Computed values

compound, space group, case, functional, remark, result
K3BAs2, C2/c, "interstitial H, in the growth that favours it most", r²SCAN+rVV10 with HSE06 band edges, -, formation energy with Fermi level at valence band top (charge +1) 0.87 eV; formation energy with Fermi level at valence band top (charge 0) 1.41 eV; formation energy with Fermi level at valence band top (charge -1) 2.29 eV
cubic PbF2 (110) on trigonal BeF2 (10-11), -, -, r²SCAN+rVV10, -, work of separation 0.850 J/m²; shortest distance across 1.50 Å
Ga3Ni2Ba2, C2/m, -, r2SCAN, -, volume 22 Å³ per atom
ZnSc4N3, P63/mmc, -, r2SCAN, -, resistivity times mean free path along worst axis 85.0 ×10⁻¹⁶ Ω m²; spin polarisation of current 15 %
Eu4SSe2Te, Cmmm, -, WC, -, net magnetic moment 3.5 μB per atom
Cm3Ta2N6, I4/mmm, -, r2SCAN, -, formation energy with spin-orbit coupling -1.478 eV/atom; states at Fermi level with spin-orbit coupling 0.11 per eV per atom
AlNi2La2, Immm, -, r2SCAN, -, elastic constant (C11) 121 GPa; elastic constant (C12) 47.5 GPa; elastic constant (C13) 71.5 GPa; elastic constant (C22) 104 GPa; elastic constant (C23) 50.0 GPa; elastic constant (C33) 102 GPa
InZn2Ti3, P4/mmm, -, r2SCAN, -, net magnetic moment 0.0 μB per atom
MoP2, C2/m, -, PBEsol+DMFT, -, largest lasting moment of a d shell in the paramagnet 0.065 μB; largest instantaneous moment of a d shell 1.712 μB; mass enhancement of the quasiparticles 1.061
(100)-oriented Y4C7 surface, P21/c, "C-terminated, with C (out of YC), Y (out of YC), C, 2 Y, C, C (out of YC), Y (out of YC) and 2 C beneath, from the bulk band edges", r2SCAN, -, surface ionization energy 3.9 eV
Mo6ZrHfN8, Fmmm, -, SevenNet-0 (machine-learned potential), -, lowest optical phonon at the zone centre (negative if imaginary) -201.4 cm⁻¹
Cu2HgI3Cl, Cm, -, r²SCAN+rVV10, -, energy above hull 33 meV/atom; cohesive energy 2.44 eV/atom; density 5.82 g/cm³; formation energy with spin-orbit coupling -0.339 eV/atom
PbGeO4, I-4m2, -, PBEsol, -, lowest optical phonon at the zone centre (negative if imaginary) 66.98 cm⁻¹
Ca3Hg2Se3, P4/mmm, -, r²SCAN+rVV10, -, formation energy -1.7 eV per atom
Tl3Pm2TbTe6, C2/m, -, r²SCAN+rVV10, -, electron density of states mass 2.3 m_e; effective density of conduction states at 300 K 8.9e+19 per cm³; distance to the next conduction band 0.13 eV; hole mass 0.22 m_e; hole density of states mass 0.21 m_e; effective density of valence states at 300 K 2.5e+18 per cm³
hexagonal Mg (0001) on monoclinic Lu2Si2O7 (110), -, -, r²SCAN+rVV10, this method failed a lab check: work of separation, work of separation 0.722 J/m²
Sn2Au2CaBa, P-3m1, -, r2SCAN, -, "electrons per atom (filled shells, Sn 5p) 3.6; band centre from the Fermi level (filled shells, Sn 5p) -2.29 eV"
IrPdBa2O6, C2/m, -, HSE06, -, calculated least direct gap 1.78 eV
NiPt9Al2, P4/mmm, -, r2SCAN, -, resistivity times mean free path along worst axis 12.9 ×10⁻¹⁶ Ω m²; spin polarisation of current 23 %
Al3CuCs2F12, R-3m, -, HSE06, -, calculated band gap 3.8 eV
MgSiAsP, Cc, n-type conduction, r²SCAN + spin-orbit coupling, -, "highest power factor over relaxation time (with a coefficient of at least 100 microvolt per K, 300 K) 2.4 ×10¹⁰ W/(m K² s); highest power factor over relaxation time (with a coefficient of at least 100 microvolt per K, 600 K) 11 ×10¹⁰ W/(m K² s); highest power factor over relaxation time (with a coefficient of at least 100 microvolt per K, 900 K) 40 ×10¹⁰ W/(m K² s)"
Cd7ZnTe8, F-43m, electrons, HSE06 + spin-orbit coupling, -, highest power factor over relaxation time (300 K) 1.2 ×10¹⁰ W/(m K² s); highest power factor over relaxation time (600 K) 3.4 ×10¹⁰ W/(m K² s); highest power factor over relaxation time (900 K) 6.1 ×10¹⁰ W/(m K² s)
Ga2SrS4, I422, -, PBEsol, -, mean electronic relative permittivity 5.528; long-wavelength refractive index (mean over directions) 2.351; birefringence (extraordinary less ordinary index) 0.270
Sn2PtIr, Pmma, 119Sn Mössbauer spectroscopy, r2SCAN, -, mean isomer shift against CaSnO3 or SnO2 1.66 mm/s